monoclinic AuGeSe₃ [P2₁/c]; r2SCAN+rVV10; unit cell volume: 496.0 Å³; number of atoms in the cell: 20
trigonal In₃NP₂ [P3m1]; DFT-PBEsol; cell volume: 131.4 Å³; number of atoms in the cell: 6
tetragonal Cu₂GaAlSe₄ [I4̄]; DFT-r2SCAN; unit cell volume: 347.4 Å³; number of formula units Z: 2
tetragonal ZrSc₃In₂Al₂ [I4mm]; DFT-r2SCAN; cell volume: 330.9 Å³; number of atoms in the cell: 16; volume per atom: 20.68 Å³
tetragonal Pt₃Si [I4/mcm]; DFT-HSE06; cell volume V (Z = 4): 233.3 Å³
LiYGa4 [P-6m2]; DFT-r2SCAN; unit cell volume: 110.5 Å³; number of formula units Z: 1
In3Al2GaSb6 [P31m]; DFT-PBEsol; cell volume V (12 atoms): 380.0 Å³
monoclinic La₃Au₂As₄ [C2/m]; MACE-MPA-0 (machine-learned potential); cell volume: 454.0 Å³; number of atoms in the cell: 18; volume per atom: 25.22 Å³
tetragonal ZrF₃ (zirconium trifluoride) [P4/ncc]; DFT-r2SCAN; conventional cell volume (Z = 8): 379.8 Å³
tetragonal KFe₂As₂ [I4/mmm]; MACE-MPA-0 (machine-learned potential); unit cell volume (10 atoms): 199.6 Å³
chalcopyrite ZnSnAs2 [I-42d]; PBEsol+D3; volume of the unit cell: 389.3 Å³; number of atoms in the cell: 16
cubic AgPdSn [F4̄3m]; WC; volume of the conventional unit cell (12 atoms): 242.2 Å³
MoNi3 [Pm-3n]; DFT (LDA); unit-cell volume (8 atoms): 90.62 Å³; volume per atom: 11.33 Å³
NbSeCl [R3m]; r2SCAN+D4; cell volume (hexagonal axes): 806.0 Å³; number of formula units Z: 12
tetragonal AuThNTe [P4/nmm]; DFT-r2SCAN; unit cell volume: 175.8 Å³; number of formula units Z: 2; volume per atom: 21.97 Å³
orthorhombic Na₂AuSb [Cmcm]; r2SCAN+rVV10; unit cell volume: 401.9 Å³; number of atoms in the cell: 16
tetragonal Ta₄OsFe₃ [P4/mmm]; DFT-r2SCAN; cell volume: 119.1 Å³; number of formula units Z: 1; volume per atom: 14.88 Å³
Ta3TiMn8Al4 [Pm-3m]; DFT-PBEsol; unit cell volume (Z = 1): 208.1 Å³
D019 Ti3Ga [P63/mmc]; DFT (LDA); unit cell volume (8 atoms): 121.6 Å³
monoclinic CsRbRe₂N₄F₄ [C2]; PET-MAD-S 1.6 (machine-learned potential); unit cell volume (24 atoms): 442.0 Å³
4Hb-tantalum disulfide; HSE06+D3(BJ); volume of the conventional unit cell: 213.9 Å³; number of atoms in the cell: 12
GaN (gallium nitride); DFT-PBEsol; unit cell volume: 45.44 Å³; number of formula units Z: 2
rhombohedral Cs₆RbS₃ [R3̄]; DFT-PBE; cell volume V (hexagonal axes): 2985 Å³; number of formula units Z: 6; volume per atom: 49.75 Å³
trigonal HfNbCSn [P3̄m1]; DFT-PBEsol; cell volume (8 atoms): 129.9 Å³
trigonal Hf₄Sb₂AsP [P3̄m1]; SevenNet-0 (machine-learned potential); unit-cell volume (8 atoms): 169.9 Å³
scheelite LLF; DFT-HSE06; unit cell volume (Z = 4): 279.2 Å³; volume per atom: 11.63 Å³
tetragonal ZnAl₂GeN₄ [I4̄2m]; DFT-HSE06; unit-cell volume: 173.6 Å³; number of atoms in the cell: 16
sillenite-type Bi₁₂GaO₂₀; r2SCAN+rVV10; unit cell volume: 1016 Å³; number of formula units Z: 2
tetragonal MgScNS [P4/mmm]; DFT-HSE06; conventional cell volume (4 atoms): 57.00 Å³; volume per atom: 14.25 Å³
monoclinic Be₂CdZnTe₂Se₂ [Cm]; DFT-r2SCAN; unit-cell volume (16 atoms): 383.0 Å³; volume per atom: 23.94 Å³
tetragonal EuMnCoP₂ [I4̄m2]; DFT-r2SCAN (remark: doubtful: it relaxed to a cell whose proportions differ from the given one's by over 8%); unit-cell volume (Z = 2): 167.1 Å³
Mn3Pd2PtNi6 [C2/m]; SevenNet-0 (machine-learned potential); cell volume V (Z = 2): 301.1 Å³; volume per atom: 12.55 Å³